Computed values

tetragonal lanthanum palladium gallium nitride LaPdGaN [P4/nmm, tetragonal] by GGA-PBEsol => cell volume V 137.1 Å³, number of atoms in the cell 8
cubic barium platinum germanide BaPtGe [P2_13, cubic] by r2SCAN+rVV10 => cell volume (12 atoms) 308.6 Å³, volume per atom 25.72 Å³
tetragonal copper gallium tin selenide CuGaSnSe4 [I-4, tetragonal] by HSE => volume of the unit cell (Z = 2) 355.8 Å³
orthorhombic tungsten nickel germanide WNiGe [Pnma, orthorhombic] by GGA-PBEsol => cell volume V 159.1 Å³, number of formula units Z 4
rhombohedral lithium hafnium zirconium nitride LiHfZrN3 [R-3m, rhombohedral] by r²SCAN => unit cell volume (hexagonal axes) 408.6 Å³, number of formula units Z 6
rhombohedral scandium(III) selenide [R-3c, rhombohedral] by r²SCAN => volume of the unit cell (hexagonal axes) 730.8 Å³, number of atoms in the cell 30
rhombohedral manganese hafnium fluoride MnHfF6 [R-3, rhombohedral] by HSE => volume of the unit cell (hexagonal axes, 24 atoms) 419.7 Å³, volume per atom 17.49 Å³
trigonal calcium copper gallium phosphide CaCuGaP2 [P3m1, trigonal] by r2SCAN+rVV10 => volume of the unit cell 92.90 Å³, number of formula units Z 1
tetragonal intermetallic Ba4CuAuBi2 [P4/mmm, tetragonal] by rSCAN => unit-cell volume (8 atoms) 290.7 Å³
monoclinic dysprosium titanate [P2_1, monoclinic] by r²SCAN => volume of the unit cell (Z = 4) 512.6 Å³
tetragonal intermetallic TmAu2 [I4/mmm, tetragonal] by HSE06+D3 => cell volume 114.1 Å³, number of atoms in the cell 6, volume per atom 19.02 Å³
rhombohedral magnesium zinc oxide MgZnO2 [R-3m, rhombohedral] by r²SCAN => unit-cell volume (hexagonal axes) 113.9 Å³, number of formula units Z 3
tetragonal InBAs2 [P-4m2, tetragonal] by PET-OMAD-S (machine-learned potential) => unit cell volume 80.46 Å³, number of formula units Z 1
orthorhombic intermetallic MgHf3Pt2 [Pmc2_1, orthorhombic] by r²SCAN => unit cell volume 239.6 Å³, number of atoms in the cell 12, volume per atom 19.97 Å³
orthorhombic barium bismuth niobium oxide Ba2BiNbO6 [Pmm2, orthorhombic] by SevenNet-l3i5 (machine-learned potential) => conventional cell volume (Z = 1) 183.7 Å³
trigonal titanium molybdenum vanadium nitride Ti2MoVN4 [P3m1, trigonal] by HSE (remark: doubtful) => unit cell volume (8 atoms) 76.73 Å³
monoclinic intermetallic Mg3Au4Ga2 [C2/m, monoclinic] by r²SCAN => unit cell volume (18 atoms) 322.7 Å³
rhombohedral InAlAsBi [R3m, rhombohedral] by PBE+D3(BJ) => conventional cell volume (hexagonal axes) 367.8 Å³, number of formula units Z 3
orthorhombic intermetallic Ca6PtAg [Amm2, orthorhombic] by r²SCAN => volume of the unit cell 519.7 Å³, number of atoms in the cell 16
orthorhombic ordered Sr0.25Ca0.75O [Cmmm, orthorhombic] by GGA-PBEsol => cell volume V 229.9 Å³, number of atoms in the cell 16
tetragonal intermetallic IrNiSn4 [P4/mmm, tetragonal] by SevenNet-0 (machine-learned potential) => volume of the unit cell (6 atoms) 129.6 Å³
rhombohedral silver tantalum chloride AgTaCl6 [R-3, rhombohedral] by r²SCAN => conventional cell volume (hexagonal axes) 603.4 Å³, number of atoms in the cell 24
monoclinic titanium molybdenum carbide Ti5MoC6 [C2/m, monoclinic] by GGA-PBE => unit cell volume (24 atoms) 244.8 Å³, volume per atom 10.20 Å³
hexagonal Bi(CO3)F [P-62m, hexagonal] by r²SCAN => volume of the unit cell 212.2 Å³, number of atoms in the cell 18
Cu15PdGa16Se16S15I [P1] by r2SCANh => cell volume V 1311 Å³, number of atoms in the cell 64
tetragonal francium potassium nitride FrKN4 [I4_1/amd, tetragonal] by r²SCAN => conventional cell volume (Z = 4) 560.4 Å³, volume per atom 23.35 Å³
rhombohedral copper zinc aluminum oxide CuZn2Al3O8 [R-3m, rhombohedral] by r²SCAN => volume of the conventional unit cell (hexagonal axes) 402.4 Å³, number of atoms in the cell 42
tetragonal silver aluminum sulfide Ag3AlS4 [I-42m, tetragonal] by GGA-PBEsol => cell volume 340.8 Å³, number of formula units Z 2
Ti2AlRuN4 [P-6m2] by HSE => unit-cell volume 75.27 Å³, number of atoms in the cell 8, volume per atom 9.408 Å³
orthorhombic Cu2CdSnSe2Te2 [Fmm2, orthorhombic] by LDA => cell volume 847.2 Å³, number of atoms in the cell 32
Zr5Sb3 [P63/mcm] by r²SCAN => volume of the unit cell (Z = 2) 361.1 Å³
tetragonal rubidium gold oxide RbAuO [I4/mmm, tetragonal] by HSE => volume of the conventional unit cell (24 atoms) 593.5 Å³